First-principles data

## GeMgPt (Pnma)
r2SCAN results
resistivity times mean free path along worst axis: 20.7 ×10⁻¹⁶ Ω m²

## AlCrFe2 (P4/mmm)
r2SCAN results
resistivity times mean free path along worst axis: 12.8 ×10⁻¹⁶ Ω m²

## AuScZn (P-6m2)
r2SCAN results
resistivity times mean free path along worst axis: 16.9 ×10⁻¹⁶ Ω m²

## CuGa4Rh (I41/amd)
r2SCAN results
resistivity times mean free path along worst axis: 10.2 ×10⁻¹⁶ Ω m²

## AsGaS2Y4 (P2/m)
r2SCAN results
resistivity times mean free path along worst axis: 45.0 ×10⁻¹⁶ Ω m²

## La5N4F (Immm)
r2SCAN results
resistivity times mean free path along worst axis: 33.4 ×10⁻¹⁶ Ω m²

## Ni7Y2 (R-3m)
r2SCAN results
resistivity times mean free path along worst axis: 22.8 ×10⁻¹⁶ Ω m²
spin polarisation of current: 15 %

## Cu2Ge2La (P4/nmm)
r2SCAN results
resistivity times mean free path along worst axis: 22.6 ×10⁻¹⁶ Ω m²

## ordered YGe0.5Si0.5 (Amm2)
r2SCAN results
resistivity times mean free path along worst axis: 68.3 ×10⁻¹⁶ Ω m²

## MgNi14W (P4/mmm)
r2SCAN results
resistivity times mean free path along worst axis: 23.4 ×10⁻¹⁶ Ω m²
spin polarisation of current: 41 %

## Al6SrY (Pmm2)
r2SCAN results
resistivity times mean free path along worst axis: 27.1 ×10⁻¹⁶ Ω m²

## NbRhRuTa (I-4m2)
r2SCAN results
resistivity times mean free path along worst axis: 6.82 ×10⁻¹⁶ Ω m²